Computed values

Formula	Symmetry	Theory	Shortest In–Cl bond length [Å]	Shortest Ag–Cl bond length [Å]	Shortest Cs–Cl bond length [Å]
In₂AgCsCl₈	#148	r²SCAN+rVV10	2.38	2.73	3.67